First-principles data

At the r²SCAN+rVV10 level, cubic Nb1 S4 Tl3 (space group I-43m) (remark: has imaginary modes) shows a most negative vibrational frequency of the lattice of -6 cm^-1, an upper limit of the phonon spectrum of 438 cm^-1 and a highest Γ-point LO phonon wavenumber of 438 cm^-1.